Computed values

When CdCs2SeS in Ima2 is calculated with MACE-MPA-0 (machine-learned potential), the unit cell volume is 760.3 Å³ and the number of formula units Z is 4.
When HfLa2N2O2 in P-6m2 is calculated with MACE-MPA-0 (machine-learned potential), the unit cell volume is 114.8 Å³ and the number of formula units Z is 1.
When MgPb3I8 in P2/m is calculated with PET-OMat-S+D3(BJ) (machine-learned potential), the unit cell volume is 476.8 Å³ and the number of formula units Z is 1.
We ran PBEsol on Pt5YTe in P4/mmm and found that its unit cell volume (7 atoms) is 126.2 Å³.
When Ti2ZrScSb2 in I4mm is calculated with r2SCAN, the unit cell volume (Z = 2) is 250.4 Å³.
When Ti3Co2Ru2Al in C2/m is calculated with PBEsol, the unit cell volume (Z = 2) is 210.7 Å³ and the volume per atom is 13.17 Å³.
When SrTa2O6 in Pnma is calculated with vdW-DF-cx, the unit cell volume is 472.0 Å³ and the number of atoms in the cell is 36.
We ran r2SCAN on NdGdOs2P2O2 in P4mm and found that its unit cell volume is 131.5 Å³ and its number of formula units Z is 1.